First-principles data

Calculations on Ga<sub>21</sub>In<sub>15</sub>N<sub>36</sub>:Sr (1000 nm thick, background doping 1e18 cm⁻³) with SRH generation in a device model with HSE06 levels and capture coefficients yield a dark current density (log10) of -18.5 A/cm².